According to GFN1-xTB (tight binding), GaIn4P2As3 (I-4m2) has a cell volume V of 526.6 Å³ and a number of formula units Z of 2. According to PET-OMat-S (machine-learned potential), Co2 Ge1 Ni2 Si1 (P3m1, no. 156) has a volume of the conventional unit cell of 67.30 Å³, a number of formula units Z of 1 and a volume per atom of 11.22 Å³. According to r2SCAN, As1 La1 Pd5 (P4/mmm, no. 123) has a unit cell volume of 124.7 Å³ and a number of formula units Z of 1. According to PET-OMAD-S (machine-learned potential), Hf3 N8 Si3 (R-3m, no. 166) has a cell volume (hexagonal axes) of 450.5 Å³ and a number of atoms in the cell of 42. At the OFR2 level, BaCaAs2 (P-6m2) shows a unit cell volume (4 atoms) of 122.0 Å³. According to PET-OMat-S (machine-learned potential), hexagonal sodium bismuthide (P63/mmc, no. 194) has a volume of the conventional unit cell of 242.1 Å³, a number of formula units Z of 2 and a volume per atom of 30.26 Å³. According to SevenNet-l3i5 (machine-learned potential), Ag1 Au1 La2 (Pmn21, no. 31) has a volume of the conventional unit cell of 228.8 Å³ and a number of formula units Z of 2. At the r2SCAN level, C5 Mo1 Ti3 V1 (R3m, no. 160) shows a volume of the conventional unit cell (hexagonal axes) of 296.7 Å³ and a number of formula units Z of 3.